[GGA-PBEsol] manganese selenide (Cmc21, No. 36): unit-cell volume = 184.6 Å³, number of atoms in the cell = 8
[PET-MAD-S 1.6 (machine-learned potential)] Y2GeS (I-42d, No. 122): unit-cell volume = 509.2 Å³, number of formula units Z = 4
[r²SCAN+rVV10] HfMoS (P4/nmm, No. 129): volume of the unit cell (Z = 2) = 104.5 Å³
[r²SCAN] CdHg4Se4Te (Imm2, No. 44): conventional cell volume = 611.9 Å³, number of formula units Z = 2